First-principles data

* PdAlS2 (P2_1/m): r²SCAN total spin moment 0.00 μB/formula unit
* CdSbAs (Pna2_1): r²SCAN total spin moment 0.00 μB/formula unit
* NiMoF6 (R-3): HSE total spin moment 0.00 μB/formula unit
* Sr2LuNbO6 (Fm-3m): r²SCAN total spin moment 0.00 μB/formula unit
* Ca4Al6S13 (I-43m): r²SCAN total spin moment 0.00 μB/formula unit
* CuGeF6 (P-1): r2SCAN+rVV10 (remark: other calculations of this phase find no net moment) total spin moment 1.00 μB/formula unit
* SiTeS (P21/c): GGA-PBEsol total spin moment 0.00 μB/formula unit
* YMnC (P4_2/mmc): r2SCAN+rVV10 (remark: not the ground state) total spin moment 2.87 μB/formula unit
* CoNiAg2 (P-6m2): HSE (remark: another spin order may be lower) total spin moment 2.98 μB/formula unit
* ZnAu2SiTe4 (P-4): HSE total spin moment 0.00 μB/formula unit
* Cd3BeSe4 (I-42m): r2SCAN+rVV10 total spin moment 0.00 μB/formula unit
* CaNi4O8 (R-3m): r2SCAN+U total spin moment 0.00 μB/formula unit